First-principles data

Formula	Space group	Functional	Remark	Result
Cs4CrS4	I-43m	PBE	-	magnetic moment 2.00 μB/formula unit
Na2Ag2F9	Cm	r2SCAN	the magnetic order is undecided	magnetic moment 1.00 μB/formula unit
AuScS2	R-3m	r2SCAN+rVV10	-	net magnetic moment 0.00 μB per formula unit
V8WGe	C2/m	r2SCAN	-	total spin moment per formula unit 1.51 μB
D019 Ti3Ga	-	r2SCAN+rVV10	-	net magnetic moment 0.00 μB per formula unit
Pu3I7Br	P3m1	r2SCAN+rVV10	-	magnetic moment 0.01 μB per formula unit
PtAlSi	F-43m	r2SCAN	-	M_tot per f.u. 0.00 Bohr magnetons
Tl2S	P31m	r2SCAN	-	net moment per formula unit 0.00 μB
La3PtBi	Pnma	r2SCAN+rVV10	-	net magnetic moment 0.00 μB per formula unit
Fe12CoNiPt2	I4/mmm	LDA	another spin order may be lower	net moment 35.58 μB/formula unit
BiCuOS	P4/nmm	PBE	-	net magnetic moment 0.00 μB per formula unit
ZnW6O12	R-3	r2SCAN	-	M_tot per f.u. 0.00 Bohr magnetons